First-principles data

formula; symmetry; functional; formation energy [eV per atom]
rubidium orthosilicate; I-4; r2SCAN; -2.09
LaAuSb2; P4/nmm; PBE; -0.78
ordered Na0.5Li0.5AgS; P-4m2; r2SCAN+rVV10; -0.70
PbF3; R-3; r2SCAN+rVV10; -2.29
CsCl-type MgPd; Pm-3m; r2SCAN; -0.71
K2CuBr4; P4/mmm; LDA; -1.37
V2MoB6; P6/mmm; PBE; -0.59
Rb2P3; Fmmm; r2SCAN+rVV10; -0.57